DFT results

Within r2SCAN+U, K$_{2}$MnCl$_{2}$F$_{2}$ (I4/mmm) is found to have an effective mass of holes in the a–b plane of 11 mₑ and a hole mass parallel to the c-axis of 3.3 mₑ.
Within r2SCAN+U+rVV10, Ca$_{3}$VCl$_{8}$ (R$\bar{3}$m) is found to have an effective mass of holes in the a–b plane of 25 mₑ and a hole mass parallel to the c-axis of 39 mₑ.
C$_{8}$H$_{20}$I$_{4}$N$_{2}$O$_{2}$Pb (C2/c) was studied in r2SCAN+rVV10, where its hole effective mass along b equals 0.26 mₑ and its hole effective mass along [100] equals 0.27 mₑ.
InSnS2Br (P21/m) was studied in r2SCAN+rVV10, where its hole effective mass along b equals 0.92 mₑ, its effective mass of holes at an angle of 8° to [10$\bar{1}$] equals 1.9 mₑ and its effective mass of holes at an angle of 5° to [101] equals 6.8 mₑ.
NbOCl$_{2}$ (niobium oxydichloride) (C2) was studied in r2SCAN+rVV10, where its m$_{h}$* normal to the bc plane equals 19 mₑ, its hole effective mass along b equals 25 mₑ and its hole mass parallel to the c-axis equals 30 mₑ.
RbNa$_{2}$BS$_{3}$ (Pmmn) was studied in r2SCAN+rVV10, where its hole effective mass along [100] equals 0.78 mₑ, its hole mass parallel to the c-axis equals 0.93 mₑ and its hole effective mass along b equals 7.2 mₑ.
Rb$_{2}$Na$_{3}$IO$_{6}$ (C2/m) was studied in DFT (r2SCAN), where its m$_{h}$ at 16° to [100] equals 5.0 mₑ and its m$_{h}$* (16° from c*) equals 12 mₑ.
Mg$_{2}$PdO$_{4}$ (Imma) was studied in DFT (r2SCAN), where its hole effective mass along [100] equals 1.1 mₑ, its hole mass parallel to the c-axis equals 1.7 mₑ and its hole effective mass along b equals 8.8 mₑ.
perovskite holmium scandate was studied in DFT (r2SCAN), where its hole effective mass along b equals 0.64 mₑ, its hole mass parallel to the c-axis equals 4.2 mₑ and its hole effective mass along [100] equals 4.9 mₑ.
Within r2SCAN+rVV10, PbGaBrCl$_{2}$ (P2$_{1}$/m) is found to have a m$_{h}$ at 2° to [100] of 1.4 mₑ, a m$_{h}$* (2° from c*) of 3.2 mₑ and a hole effective mass along b of 6.4 mₑ.
Within r2SCAN+rVV10, Rb3La2PmSe6 (C2/m) is found to have a hole effective mass along [100] of 0.76 mₑ, a hole effective mass along b of 0.76 mₑ and an out-of-plane hole effective mass (⊥ ab) of 3.5 mₑ.
Ag2InCl5 (Cm) was studied in r2SCAN+rVV10, where its m$_{h}$ at 4° to [100] equals 1.2 mₑ, its hole effective mass along b equals 2.4 mₑ and its m$_{h}$* (4° from c*) equals 19 mₑ.
NaMoSiO$_{5}$ (C2/c) was studied in r2SCAN+U, where its hole effective mass at 5 degrees from the crystallographic c direction equals 0.87 mₑ, its hole effective mass at 5° from the a* axis equals 2.1 mₑ and its hole effective mass along b equals 2.3 mₑ.
Within r2SCAN+U, Fe$_{2}$OBr$_{2}$ (Fddd) is found to have a hole mass parallel to the c-axis of 0.88 mₑ, a hole effective mass along b of 2.7 mₑ and a hole effective mass along [100] of 3.5 mₑ.
Within r2SCAN+rVV10, CsKNa$_{2}$Se$_{2}$ (P4mm) is found to have an effective mass of holes in the a–b plane of 1.5 mₑ and a hole mass parallel to the c-axis of 5.2 mₑ.
Within r2SCAN+U, Ca4ZnCoSi4O14 (P-4) is found to have an effective mass of holes in the a–b plane of 13 mₑ.
Within r2SCAN+U, CaLaMnFeO$_{6}$ (Pc) is found to have a hole effective mass along b of 0.81 mₑ, a m$_{h}$ at 2° to [100] of 0.82 mₑ and a m$_{h}$* (2° from c*) of 1.8 mₑ.
Within DFT (r2SCAN), Th$_{2}$N$_{2}$Te (I4/mmm) is found to have an effective mass of holes in the a–b plane of 0.41 mₑ and a hole mass parallel to the c-axis of 1.0 mₑ.
SrMn$_{3}$(PO$_{4}$)$_{3}$ (Imma) was studied in r2SCAN+U, where its hole mass parallel to the c-axis equals 4.6 mₑ and its hole effective mass along [100] equals 7.2 mₑ.
Within r2SCAN+rVV10, C8H4F3NO3 (Pnma) is found to have a hole effective mass along b of 6.0 mₑ, a hole effective mass along [100] of 9.9 mₑ and a hole mass parallel to the c-axis of 24 mₑ.
AsS$_{2}$ (C2) was studied in r2SCAN+rVV10, where its hole effective mass along b equals 0.45 mₑ, its hole effective mass along [100] equals 0.50 mₑ and its out-of-plane hole effective mass (⊥ ab) equals 5.8 mₑ.
Within r2SCAN+U, CuCoGaF$_{6}$ (P$\bar{3}$1c) is found to have an effective mass of holes in the a–b plane of 20 mₑ and a hole mass parallel to the c-axis of 13 mₑ.
Na$_{2}$Cu$_{2}$PoO$_{6}$ (C2/m) was studied in DFT (r2SCAN), where its hole effective mass along b equals 9.5 mₑ, its m$_{h}$ at 4° to [100] equals 10 mₑ and its m$_{h}$* (4° from c*) equals 35 mₑ.
CaMn$_{2}$P$_{2}$ (I4/mmm) was studied in DFT (r2SCAN), where its effective mass of holes in the a–b plane equals 1.9 mₑ and its hole mass parallel to the c-axis equals 0.56 mₑ.
Ba$_{3}$Rh$_{2}$H$_{12}$ (P$\bar{3}$m1) was studied in DFT (r2SCAN), where its effective mass of holes in the a–b plane equals 13 mₑ and its hole mass parallel to the c-axis equals 5.3 mₑ.
CaNbF$_{6}$ (C2) was studied in DFT (r2SCAN), where its hole effective mass along [100] equals 13 mₑ and its hole effective mass along b equals 37 mₑ.
Within DFT (r2SCAN), TlGeBrF$_{6}$ (P1) is found to have a hole effective mass at 8° from the a* axis of 8.3 mₑ and an effective mass of holes at an angle of 6° to [011] of 25 mₑ.
Within r2SCAN+rVV10, C$_{14}$H$_{16}$N$_{2}$NiO$_{6}$ (P2$_{1}$/c) is found to have a m$_{h}$ at 2° to [100] of 9.4 mₑ and a hole effective mass along b of 16 mₑ.
Within DFT (r2SCAN), Ac2TiP2N6 (R-3m) is found to have an effective mass of holes in the a–b plane of 1.1 mₑ and a hole mass parallel to the c-axis of 0.39 mₑ.
Ag$_{2}$TiF$_{6}$ (silver hexafluorotitanate) (P$\bar{3}$1m) was studied in DFT (r2SCAN), where its effective mass of holes in the a–b plane equals 8.6 mₑ and its hole mass parallel to the c-axis equals 11 mₑ.
CeHS (P6$_{3}$/mmc) was studied in DFT (r2SCAN), where its effective mass of holes in the a–b plane equals 8.7 mₑ and its hole mass parallel to the c-axis equals 3.5 mₑ.
Within r2SCAN+rVV10, BaLaAuTe$_{2}$Se (Cmcm) is found to have a hole effective mass along [100] of 0.27 mₑ, a hole effective mass along b of 0.59 mₑ and a hole mass parallel to the c-axis of 1.5 mₑ.